{"formula": "HgCuAuGeS4", "sg": "I-4", "xc": "OFR2", "unit-cell volume [Å³]": 336.1, "number of formula units Z": 2, "volume per atom [Å³]": 21.00}
{"formula": "RuNi3Ge2Si2", "sg": "Amm2", "xc": "r2SCAN meta-GGA", "unit-cell volume (16 atoms) [Å³]": 201.3}
{"formula": "Ca2ZrTiO6", "sg": "P4/mmm", "xc": "SevenNet-0 (machine-learned potential)", "unit-cell volume [Å³]": 131.8, "number of atoms in the cell": 10}
{"formula": "Sn3Ti5", "sg": "P6_3/mcm", "xc": "DFT (PBEsol)", "unit-cell volume [Å³]": 295.5, "number of atoms in the cell": 16, "volume per atom [Å³]": 18.47}
{"formula": "In3B3P4As2", "sg": "Cm", "xc": "PET-OMAD-S (machine-learned potential)", "unit-cell volume [Å³]": 449.3, "number of atoms in the cell": 24}
{"formula": "WReMoNbS8", "sg": "Pmm2", "xc": "r2SCAN+D3(BJ)", "unit-cell volume (12 atoms) [Å³]": 214.9}
{"formula": "monoclinic GaTe", "sg": "C2/m", "xc": "rVV10", "unit-cell volume [Å³]": 752.8, "number of formula units Z": 12, "volume per atom [Å³]": 31.37}
{"formula": "ZnHg2Mg2Te5", "sg": "I-4m2", "xc": "OFR2", "unit-cell volume [Å³]": 651.5, "number of atoms in the cell": 20}
{"formula": "HfPtNi4", "sg": "F-43m", "xc": "DFT (PBEsol)", "unit-cell volume [Å³]": 296.4, "number of formula units Z": 4, "volume per atom [Å³]": 12.35}
{"formula": "CuNi2MnN", "sg": "P4/mmm", "xc": "r2SCAN meta-GGA", "remark": "not the ground state", "unit-cell volume [Å³]": 53.95, "number of formula units Z": 1}
{"formula": "InS", "sg": "P3m1", "xc": "vdW-DF-cx", "unit-cell volume [Å³]": 119.4, "number of atoms in the cell": 4, "volume per atom [Å³]": 29.86}
{"formula": "PtAg4Au3", "sg": "C2/m", "xc": "r2SCAN meta-GGA", "unit-cell volume (16 atoms) [Å³]": 272.5, "volume per atom [Å³]": 17.03}